## C₂H₂N₆ [P2₁/c, no. 14]
r²SCAN+rVV10 shifted to the HSE06 gap results
RI (589 nm, ⊥ bc plane): 1.51
n_c(589 nm): 2.02
refractive index along the b axis at 589 nm: 2.20

## RbH₅P₂O₈ [C2/c, no. 15]
r²SCAN shifted to the HSE06 gap results
index of refraction at 39° to the a-axis for a wavelength of 589 nm: 1.47
refractive index along the b axis at 589 nm: 1.52
refractive index at 589 nm at 27° to the c axis: 1.53

## CrF₃·2H₂O [P2₁/c, no. 14]
r²SCAN+U+rVV10 shifted to the HSE06 gap results
index of refraction at 37° to the a-axis for a wavelength of 589 nm: 1.51
refractive index along the b axis at 589 nm: 1.56
refractive index at 589 nm at 19° to the c axis: 1.57

## Ca₂ZnN₂ [I4/mmm, no. 139]
r²SCAN shifted to the HSE06 gap results
index of refraction at 589 nm for light polarized perpendicular to the c-axis: 2.35
n_c(589 nm): 3.03

## TlVSbI₆ [P312, no. 149]
r²SCAN+U+rVV10 shifted to the HSE06 gap results
index of refraction at 589 nm for light polarized perpendicular to the c-axis: 2.73
n_c(589 nm): 2.66

## C₅H₁₂MgN₂O₉ [P1̄, no. 2]
r²SCAN+rVV10 shifted to the HSE06 gap results
RI (589 nm, ⊥ bc plane): 1.46
refractive index at 589 nm at 27° to the c axis: 1.72
index of refraction at 589 nm along a principal axis tilted 37° from b: 1.86

## PbMn₃(PO₄)₃ [Imma, no. 74]
r²SCAN+U shifted to the HSE06 gap results
refractive index along the a axis at 589 nm: 2.21
refractive index along the b axis at 589 nm: 1.91
n_c(589 nm): 1.89

## Pb₃(SeO₃)₂I₂ [C2/c, no. 15]
r²SCAN shifted to the HSE06 gap with spin–orbit coupling results
index of refraction at 36° to the a-axis for a wavelength of 589 nm: 2.24
refractive index along the b axis at 589 nm: 2.45
refractive index at 589 nm at 40° to the c axis: 2.56